DFT results

## CaGa4O7 [#15], electron transport
HSE06 + SOC results
Seebeck coefficient at room temperature and a carrier concentration of 1e+18 cm⁻³: -368 μV K⁻¹
Seebeck coefficient at room temperature and a carrier concentration of 1e+19 cm⁻³: -181 μV K⁻¹
Seebeck coefficient at room temperature and a carrier concentration of 1e+20 cm⁻³: -53 μV K⁻¹

## K3SiTe3 [#12], hole-type charge carriers
HSE06 + SOC results
Seebeck coefficient at room temperature and a carrier concentration of 1e+18 cm⁻³: 499 μV K⁻¹
Seebeck coefficient at room temperature and a carrier concentration of 1e+19 cm⁻³: 304 μV K⁻¹
Seebeck coefficient at room temperature and a carrier concentration of 1e+20 cm⁻³: 133 μV K⁻¹
Seebeck coefficient at room temperature and a carrier concentration of 1e+21 cm⁻³: 40 μV K⁻¹

## NaScS2 [#166], hole-type charge carriers
r2SCAN + SOC results
Seebeck coefficient at room temperature and a carrier concentration of 1e+18 cm⁻³: 526 μV K⁻¹
Seebeck coefficient at room temperature and a carrier concentration of 1e+19 cm⁻³: 334 μV K⁻¹
Seebeck coefficient at room temperature and a carrier concentration of 1e+20 cm⁻³: 172 μV K⁻¹
Seebeck coefficient at room temperature and a carrier concentration of 1e+21 cm⁻³: 47 μV K⁻¹

## CdAlBiTe [#160], electron transport
HSE06 + SOC results
Seebeck coefficient at room temperature and a carrier concentration of 1e+18 cm⁻³: -71 μV K⁻¹
Seebeck coefficient at room temperature and a carrier concentration of 1e+19 cm⁻³: -34 μV K⁻¹

## Sr5Te4S [#139], electron transport
HSE06 + SOC results
Seebeck coefficient at room temperature and a carrier concentration of 1e+18 cm⁻³: -459 μV K⁻¹
Seebeck coefficient at room temperature and a carrier concentration of 1e+19 cm⁻³: -270 μV K⁻¹
Seebeck coefficient at room temperature and a carrier concentration of 1e+20 cm⁻³: -110 μV K⁻¹
Seebeck coefficient at room temperature and a carrier concentration of 1e+21 cm⁻³: -28 μV K⁻¹

## BaS3 [#18], electron transport
HSE06 + SOC results
Seebeck coefficient at room temperature and a carrier concentration of 1e+18 cm⁻³: -434 μV K⁻¹
Seebeck coefficient at room temperature and a carrier concentration of 1e+19 cm⁻³: -241 μV K⁻¹
Seebeck coefficient at room temperature and a carrier concentration of 1e+20 cm⁻³: -86 μV K⁻¹
Seebeck coefficient at room temperature and a carrier concentration of 1e+21 cm⁻³: -28 μV K⁻¹

## Zn3InAlO6 [#160], electron transport
r2SCAN + SOC results
Seebeck coefficient at room temperature and a carrier concentration of 1e+18 cm⁻³: -330 μV K⁻¹
Seebeck coefficient at room temperature and a carrier concentration of 1e+19 cm⁻³: -149 μV K⁻¹
Seebeck coefficient at room temperature and a carrier concentration of 1e+20 cm⁻³: -41 μV K⁻¹

## BaTeO4 [#14], hole-type charge carriers
r2SCAN + SOC results
Seebeck coefficient at room temperature and a carrier concentration of 1e+18 cm⁻³: 631 μV K⁻¹
Seebeck coefficient at room temperature and a carrier concentration of 1e+19 cm⁻³: 434 μV K⁻¹
Seebeck coefficient at room temperature and a carrier concentration of 1e+20 cm⁻³: 249 μV K⁻¹
Seebeck coefficient at room temperature and a carrier concentration of 1e+21 cm⁻³: 125 μV K⁻¹

## Li2CrO4 [#148], electron transport
r2SCAN + SOC results
remark: The electrons are so heavy that they may hop rather than move in bands, which the calculation assumes
Seebeck coefficient at room temperature and a carrier concentration of 1e+18 cm⁻³: -810 μV K⁻¹
Seebeck coefficient at room temperature and a carrier concentration of 1e+19 cm⁻³: -612 μV K⁻¹
Seebeck coefficient at room temperature and a carrier concentration of 1e+20 cm⁻³: -413 μV K⁻¹
Seebeck coefficient at room temperature and a carrier concentration of 1e+21 cm⁻³: -217 μV K⁻¹

## W3Te2Se4 [P-6m2], holes
r2SCAN + SOC results
remark: The undoped crystal's own electrons and holes change the coefficient by 10 μV/K or more up to 10¹⁸ per cm³ at 600 K and up to 10¹⁹ at 900 K, and the second set's often at heavier doping and lower temperature too. Those values, of which some even have their sign reversed, hang on the gap, and on giving electrons and holes the same relaxation time. r2SCAN usually makes a gap too narrow. HSE06 gives these bands a gap of 0.77 eV
Seebeck coefficient at room temperature and a carrier concentration of 1e+18 cm⁻³: 441 μV K⁻¹
Seebeck coefficient at room temperature and a carrier concentration of 1e+19 cm⁻³: 243 μV K⁻¹
Seebeck coefficient at room temperature and a carrier concentration of 1e+20 cm⁻³: 65 μV K⁻¹
Seebeck coefficient at room temperature and a carrier concentration of 1e+21 cm⁻³: 44 μV K⁻¹

## BaSnO2 [P21/c], electrons
HSE06 + SOC results
Seebeck coefficient at room temperature and a carrier concentration of 1e+18 cm⁻³: -453 μV K⁻¹
Seebeck coefficient at room temperature and a carrier concentration of 1e+19 cm⁻³: -260 μV K⁻¹
Seebeck coefficient at room temperature and a carrier concentration of 1e+20 cm⁻³: -100 μV K⁻¹
Seebeck coefficient at room temperature and a carrier concentration of 1e+21 cm⁻³: -30 μV K⁻¹

## Ge3Te2Se [C2/m], holes
HSE06 + SOC results
Seebeck coefficient at room temperature and a carrier concentration of 1e+18 cm⁻³: 234 μV K⁻¹
Seebeck coefficient at room temperature and a carrier concentration of 1e+19 cm⁻³: 105 μV K⁻¹
Seebeck coefficient at room temperature and a carrier concentration of 1e+20 cm⁻³: 85 μV K⁻¹
Seebeck coefficient at room temperature and a carrier concentration of 1e+21 cm⁻³: 33 μV K⁻¹

## SrCaMgAs2 [Cmc21], holes
HSE06 + SOC results
Seebeck coefficient at room temperature and a carrier concentration of 1e+18 cm⁻³: 397 μV K⁻¹
Seebeck coefficient at room temperature and a carrier concentration of 1e+19 cm⁻³: 208 μV K⁻¹
Seebeck coefficient at room temperature and a carrier concentration of 1e+20 cm⁻³: 73 μV K⁻¹
Seebeck coefficient at room temperature and a carrier concentration of 1e+21 cm⁻³: 30 μV K⁻¹

## AgAlSiSe4 [I-4], electrons
HSE06 + SOC results
Seebeck coefficient at room temperature and a carrier concentration of 1e+18 cm⁻³: -329 μV K⁻¹
Seebeck coefficient at room temperature and a carrier concentration of 1e+19 cm⁻³: -150 μV K⁻¹
Seebeck coefficient at room temperature and a carrier concentration of 1e+20 cm⁻³: -69 μV K⁻¹
Seebeck coefficient at room temperature and a carrier concentration of 1e+21 cm⁻³: -43 μV K⁻¹

## boron subarsenide (B6As), hole-type charge carriers
r2SCAN + SOC results
Seebeck coefficient at room temperature and a carrier concentration of 1e+18 cm⁻³: 598 μV K⁻¹
Seebeck coefficient at room temperature and a carrier concentration of 1e+19 cm⁻³: 406 μV K⁻¹
Seebeck coefficient at room temperature and a carrier concentration of 1e+20 cm⁻³: 243 μV K⁻¹
Seebeck coefficient at room temperature and a carrier concentration of 1e+21 cm⁻³: 102 μV K⁻¹

## MgCdGe2P4 [#82], electron transport
r2SCAN + SOC results
Seebeck coefficient at room temperature and a carrier concentration of 1e+18 cm⁻³: -544 μV K⁻¹
Seebeck coefficient at room temperature and a carrier concentration of 1e+19 cm⁻³: -348 μV K⁻¹
Seebeck coefficient at room temperature and a carrier concentration of 1e+20 cm⁻³: -167 μV K⁻¹
Seebeck coefficient at room temperature and a carrier concentration of 1e+21 cm⁻³: -61 μV K⁻¹